First-principles data

* C34H44 (space group P-1), at 1.5 GPa: HISS (remark: doubtful) directional harmonic mean hole mass ⟨1/mh*⟩⁻¹ 5.330 m_0
* Th4TiGe4MoN14(201) surface (space group P-4): r2SCAN surface energy γ 1.38 J m⁻²
* Ba2SrB2O6 (space group C2/m), electrons in the conduction band: r²SCAN with spin–orbit coupling (PF/τ)_max (300 K) 3.6 ×10¹⁰ W/(m K² s), (PF/τ)_max (600 K) 9.8 ×10¹⁰ W/(m K² s), (PF/τ)_max (900 K) 17 ×10¹⁰ W/(m K² s)
* AgBi2Se3Cl (space group P21/m): r²SCAN+rVV10 one-dimensional r.m.s. amplitude of vibration of silver atoms at 0 K 0.053 angstrom, one-dimensional r.m.s. amplitude of vibration of bismuth atoms at 0 K 0.038 angstrom, one-dimensional r.m.s. amplitude of vibration of selenium atoms at 0 K 0.045 angstrom, one-dimensional r.m.s. amplitude of vibration of chlorine atoms at 0 K 0.064 angstrom